{"compound": "spinel-type mercuric potassium cyanide", "method": "RPBE", "cell volume [Å³]": 2370, "number of formula units Z": 8, "volume per atom [Å³]": 26.93}
{"compound": "intermetallic ScZrBi", "space_group": "I4/mmm", "method": "DFT (r2SCAN)", "cell volume [Å³]": 290.9, "number of formula units Z": 4}
{"compound": "In8P3Sb5", "space_group": "C222", "method": "DFT-PBEsol", "cell volume [Å³]": 775.0, "number of formula units Z": 2}
{"compound": "intermetallic Ti6GaPb", "space_group": "P-6m2", "method": "DFT-PBE", "cell volume (8 atoms) [Å³]": 140.8}
{"compound": "sodium aluminum zirconium sulfide (Na2Al2ZrS6)", "space_group": "C2/m", "method": "DFT (r2SCAN)", "cell volume (Z = 2) [Å³]": 448.6}
{"compound": "C18H14N2S4", "space_group": "P21/c", "method": "r2SCAN+rVV10", "cell volume (76 atoms) [Å³]": 826.9}
{"compound": "Mg4Ga4P3N", "space_group": "I4mm", "method": "DFT (r2SCAN)", "cell volume [Å³]": 426.4, "number of atoms in the cell": 24}
{"compound": "intermetallic BaHg2Sn2", "space_group": "I4/mmm", "method": "DFT (r2SCAN)", "cell volume [Å³]": 295.5, "number of formula units Z": 2, "volume per atom [Å³]": 29.55}
{"compound": "intermetallic Y4FeNi3", "space_group": "I4/mmm", "method": "hybrid DFT (HSE06)", "cell volume [Å³]": 610.1, "number of formula units Z": 4}
{"compound": "yttrium aluminum oxide (Y3AlO6)", "space_group": "Cmc21", "method": "DFT (r2SCAN)", "cell volume [Å³]": 521.6, "number of formula units Z": 4}
{"compound": "HfTiZr4In4", "space_group": "P4/m", "method": "HISS", "cell volume [Å³]": 224.3, "number of formula units Z": 1, "volume per atom [Å³]": 22.43}
{"compound": "Zn2SeS", "space_group": "R3m", "method": "Stillinger-Weber (force field)", "cell volume (hexagonal axes) [Å³]": 257.1, "number of formula units Z": 3}
{"compound": "ReNb3S4Se4", "space_group": "P3m1", "method": "GFN1-xTB (tight binding)", "cell volume (Z = 1) [Å³]": 203.6}
{"compound": "intermetallic Co2ZnIn", "space_group": "Pmmm", "method": "DFT (r2SCAN)", "cell volume (Z = 1) [Å³]": 56.40}
{"compound": "CsRbCa2HfNb2O10", "space_group": "Pmc21", "method": "DFT (r2SCAN)", "cell volume [Å³]": 996.2, "number of atoms in the cell": 68, "volume per atom [Å³]": 14.65}
{"compound": "calcium lanthanum iron oxide (Ca2LaFeO6)", "space_group": "Fm-3m", "method": "MACE-MPA-0 (machine-learned potential)", "remark": "not the ground state", "cell volume (40 atoms) [Å³]": 555.6}
{"compound": "TaWMoN3", "space_group": "P3m1", "method": "optB86b-vdW", "cell volume (6 atoms) [Å³]": 62.35}
{"compound": "intermetallic TaWMo", "space_group": "P3m1", "method": "DFT-PBE", "cell volume [Å³]": 49.84, "number of atoms in the cell": 3}
{"compound": "yttrium scandium hafnium sulfide (Y2Sc6Hf3S9)", "space_group": "Cm", "method": "DFT (r2SCAN)", "cell volume [Å³]": 813.2, "number of atoms in the cell": 40}
{"compound": "Heusler MnFe2Al", "space_group": "Fm-3m", "method": "SevenNet-l3i5 (machine-learned potential)", "remark": "not the ground state", "cell volume [Å³]": 183.4, "number of atoms in the cell": 16}
{"compound": "titanium rhodium antimonide (Ti5RhSb2)", "space_group": "I4/mcm", "method": "DFT (r2SCAN)", "cell volume (Z = 4) [Å³]": 572.2}
{"compound": "hafnium tungsten oxide (HfW3O8)", "space_group": "C2/m", "method": "optB88-vdW", "cell volume (Z = 2) [Å³]": 280.7}
{"compound": "MgNiGe2O6", "space_group": "R3", "method": "r2SCAN+U", "cell volume (hexagonal axes, 30 atoms) [Å³]": 289.8, "volume per atom [Å³]": 9.660}
{"compound": "barium gold germanide (BaAuGe)", "space_group": "P-6m2", "method": "DFT (r2SCAN)", "cell volume [Å³]": 84.72, "number of formula units Z": 1}